{"formula": "SOCl2", "sg": "P21/m", "case": "under 4 GPa", "xc": "r²SCAN+D3(BJ)", "wavenumber of the lowest-lying optical phonon at the Brillouin zone centre (negative if imaginary) [cm⁻¹]": 68.17}
{"formula": "CsBi2F7", "sg": "Cmmm", "case": "(100) surface, 3.6 Å film", "xc": "HSE06 hybrid DFT", "conduction band minimum below the vacuum level [eV]": 2.4}
{"formula": "LiAg2PS4", "sg": "I-42m", "case": "nickel at the lithium position (Ni_Li), in the growth limit that most favours this defect", "xc": "r²SCAN with HSE06 band edges", "remark": "further charges may be stable", "charge-state +1 formation energy (EF at the VB maximum) [eV]": 0.18, "charge-state 0 formation energy (EF at the VB maximum) [eV]": 0.89, "charge-state -1 formation energy (EF at the VB maximum) [eV]": 3.32, "charge-state -2 formation energy (EF at the VB maximum) [eV]": 5.75, "charge-state -3 formation energy (EF at the VB maximum) [eV]": 8.41}
{"formula": "CeCrF5", "sg": "C2/c", "xc": "r²SCAN+U", "saturation magnetic polarisation Js [T]": 0.49}
{"formula": "LaMg6Zn6", "sg": "Immm", "xc": "r2SCAN meta-GGA", "hyperbolic spectral bandwidth Δ(ħω) [eV]": 0.00, "mean imaginary part of the interband dielectric function from 800 to 2500 nm": 62}
{"formula": "La2Zn4Ga3Al", "sg": "P-4m2", "xc": "r2SCAN meta-GGA", "La-5d N(EF) per eV per La atom": 0.55, "La-4f N(EF) per eV per La atom": 0.078, "Zn-3d N(EF) per eV per Zn atom": 0.013, "Ga-4s N(EF) per eV per Ga atom": 0.024, "Ga-4p N(EF) per eV per Ga atom": 0.31, "Al-3p N(EF) per eV per Al atom": 0.23}
{"formula": "YSbSe3", "sg": "P21/m", "case": "antisite yttrium on the antimony sublattice (Y_Sb), in the growth limit that most favours this defect", "xc": "r²SCAN+rVV10 with HSE06 band edges", "formation energy ΔEf with the Fermi level at the center of the bandgap [eV]": 0.07}
{"formula": "K2Np(PO4)2", "sg": "P-3", "xc": "r2SCAN meta-GGA", "calculated lowest direct bandgap [eV]": 1.99, "calculated electronic band gap Eg with SOC included [eV]": 1.87}
{"formula": "MgHg4Se4Te", "sg": "I-4m2", "xc": "DFT (PBEsol)", "calculated energy band gap [eV]": 0.0}
{"formula": "TiSi3VC5", "sg": "P3m1", "xc": "MACE-MPA-0 (machine-learned potential)", "Hill-averaged shear modulus GH [GPa]": 79.13, "E_VRH [GPa]": 206.3, "single-crystal elastic constant C11 [GPa]": 313.6, "single-crystal elastic constant C12 [GPa]": 120.5, "single-crystal elastic constant C13 [GPa]": 97.43, "single-crystal elastic constant C33 [GPa]": 317.1}
{"formula": "MnGa2AlS6", "sg": "C2/c", "xc": "HSE06 hybrid DFT", "calculated lowest direct bandgap [eV]": 1.00}
{"formula": "Ga4AlP3As2", "sg": "Imm2", "xc": "DFT (PBEsol)", "heat of formation [eV/atom]": -0.4}